Calculations on Sn4In3CaBa2 [P-4m2] with r²SCAN yield a reflectance at a wavelength of 450 nm of 53 %, a reflectance at a wavelength of 550 nm of 54 %, a reflectance at a wavelength of 633 nm of 56 % and a reflectance at a wavelength of 650 nm of 56 %.
With r²SCAN, we obtain for GaMoNbC [P-3m1] a reflectance at a wavelength of 450 nm of 50 %, a reflectance at a wavelength of 550 nm of 46 %, a reflectance at a wavelength of 633 nm of 47 % and a reflectance at a wavelength of 650 nm of 50 %.
Calculations on CoIr3 [P63/mmc] with r²SCAN yield a reflectance at a wavelength of 450 nm of 65 %, a reflectance at a wavelength of 550 nm of 69 %, a reflectance at a wavelength of 633 nm of 70 % and a reflectance at a wavelength of 650 nm of 70 %.
Calculations on Pt5RhTi2 [Pbam] with r²SCAN yield a reflectance at a wavelength of 450 nm of 69 %, a reflectance at a wavelength of 550 nm of 62 %, a reflectance at a wavelength of 633 nm of 62 % and a reflectance at a wavelength of 650 nm of 62 %.
With r²SCAN, we obtain for TaAgAu2 [P4/mmm] a reflectance at a wavelength of 450 nm of 48 %, a reflectance at a wavelength of 550 nm of 61 %, a reflectance at a wavelength of 633 nm of 66 % and a reflectance at a wavelength of 650 nm of 67 %.
Calculations on PbPd2Li [Fm-3m] with r²SCAN yield a reflectance at a wavelength of 450 nm of 38 %, a reflectance at a wavelength of 550 nm of 44 %, a reflectance at a wavelength of 633 nm of 64 % and a reflectance at a wavelength of 650 nm of 68 %.
Calculations on SnGaCu6 [Pmm2] with r²SCAN yield a reflectance at a wavelength of 450 nm of 53 %, a reflectance at a wavelength of 550 nm of 33 %, a reflectance at a wavelength of 633 nm of 71 % and a reflectance at a wavelength of 650 nm of 76 %.
With r²SCAN, we obtain for SnIr2Mg2 [Immm] a reflectance at a wavelength of 450 nm of 43 %, a reflectance at a wavelength of 550 nm of 46 %, a reflectance at a wavelength of 633 nm of 52 % and a reflectance at a wavelength of 650 nm of 53 %.